crystal  symmetry  functional  remark  result
La3Mn2Sn7  P2/m  DFT (PBE)  -  cell volume V 316.1 Å³; number of atoms in the cell 12
Ta4Mo5  Fmmm  EAM (force field)  -  conventional cell volume 596.1 Å³; number of formula units Z 4; volume per atom 16.56 Å³
ordered In0.25Ga0.75P  P-4m2  DFT (LDA)  -  conventional cell volume (8 atoms) 167.5 Å³
InGa4As2P3  R3m  DFT (r2SCAN)  -  unit-cell volume (hexagonal axes) 669.6 Å³; number of formula units Z 3; volume per atom 22.32 Å³
GaFeO3  R32  DFT (PBE)  not the ground state  conventional cell volume (hexagonal axes) 310.8 Å³; number of formula units Z 6
KCN  Pmmn  hybrid DFT (HSE06)  -  volume of the conventional unit cell (Z = 2) 138.9 Å³; volume per atom 23.15 Å³
Y4AuCu2Zn  R-3m  PET-OMAD-S (machine-learned potential)  -  volume of the conventional unit cell (hexagonal axes, 24 atoms) 507.9 Å³
BiInS3  R-3  DFT (r2SCAN)  -  cell volume V (hexagonal axes, 30 atoms) 746.9 Å³
hcp Al  P6_3/mmc  WC  -  unit cell volume (2 atoms) 33.04 Å³
Mg2RuPdZn  Imm2  MACE-MPA-0 (machine-learned potential)  doubtful: it relaxed to a cell whose proportions differ from the given one's by over 8%  unit cell volume 175.1 Å³; number of formula units Z 2
MAX-phase V2GeC  -  DFT (r2SCAN)  -  cell volume (8 atoms) 93.90 Å³
MgZn2SSe2  I-4m2  DFT (PBEsol)  -  unit cell volume 269.4 Å³; number of atoms in the cell 12
CaPd2P2  I4/mmm  DFT (r2SCAN)  -  conventional cell volume 166.6 Å³; number of formula units Z 2; volume per atom 16.66 Å³
BaNi(CO3)2  P-31c  DFT (r2SCAN)  -  cell volume V 245.4 Å³; number of formula units Z 2; volume per atom 12.27 Å³
Pt3Ag2Au4  Cm  DFT (r2SCAN)  -  cell volume (Z = 2) 299.9 Å³; volume per atom 16.66 Å³
RbKZnSe  F-43m  SevenNet-0 (machine-learned potential)  -  unit cell volume (Z = 4) 535.8 Å³